With r2SCAN+rVV10, we obtain for PdCl3 (palladium trichloride) (space group No. 151) a cell volume of 529.7 Å³, a number of formula units Z of 6 and a volume per atom of 22.07 Å³.
With DFT (PBE), we obtain for HfZrSn2O8 (space group No. 82) a volume of the conventional unit cell of 280.6 Å³ and a number of formula units Z of 2.
Calculations on Zr2HfCu3 (space group No. 123) with PET-OMat-S (machine-learned potential) yield a conventional cell volume (6 atoms) of 103.5 Å³ and a volume per atom of 17.25 Å³.
Calculations on LaAu2Pb2 (space group I4/mmm) with DFT (PBEsol) yield a cell volume V (Z = 2) of 261.1 Å³.
Calculations on Cd2SiS4 (space group I-4) with r2SCAN+rVV10 yield a unit cell volume (Z = 2) of 317.1 Å³ and a volume per atom of 22.65 Å³.
With DFT (PBEsol), we obtain for TiPt4 (space group No. 74) a unit cell volume (20 atoms) of 303.3 Å³.
With PET-MAD-S 1.6+D3(BJ) (machine-learned potential), we obtain for Zn2HgIn3P3S3 (space group No. 8) a conventional cell volume of 562.6 Å³ and a number of atoms in the cell of 24.
With r2SCAN meta-GGA, we obtain for Li3AuBi (space group No. 160) a volume of the unit cell (hexagonal axes) of 280.9 Å³ and a number of formula units Z of 3.
Calculations on LiBTe2 (space group No. 122) with r2SCAN meta-GGA yield a unit cell volume (Z = 4) of 376.5 Å³ and a volume per atom of 23.53 Å³.
Calculations on LiHTe (space group No. 11) with r2SCAN50+SOC (remark: doubtful: it relaxed to a cell whose proportions differ from the given one's by over 8%) yield a unit-cell volume (Z = 2) of 125.7 Å³.
Calculations on La3InTe6 (space group No. 36) with r2SCAN meta-GGA yield a unit cell volume of 1496 Å³, a number of atoms in the cell of 40 and a volume per atom of 37.40 Å³.
Calculations on AuGe2 (space group No. 225) with LAK yield a unit-cell volume (12 atoms) of 257.6 Å³.